r2SCAN+U run on krausite (KFe(SO4)2·H2O) finished: E_form = -1.65 eV atom⁻¹
r2SCAN+U run on triclinic Na2CeNpCl8 [P-1, No. 2] finished: nearest-neighbour Ce–Cl distance = 2.71 Å, nearest-neighbour Np–Cl distance = 2.71 Å, nearest-neighbour Na–Cl distance = 2.79 Å
r2SCAN+rVV10 shifted to the HSE06 gap run on monoclinic VSb2Se4 [C2/m, No. 12] finished: long-wavelength refractive index = 3.28, electronic contribution to the dielectric constant = 10.8, refractive index n (λ = 589 nm) = 3.70, birefringence Δn at long wavelengths = 0.373, birefringence at 589 nm = 0.739, photon energy at which the direct absorption coefficient reaches 1 μm⁻¹ = 1.41 eV
r2SCAN+U+rVV10 run on VI2·2H2O [P-1] finished: hole effective mass mh* at 5° to the [10−1] axis = 3.2 m0, hole effective mass mh* at 22° to the [101] axis = 5.9 m0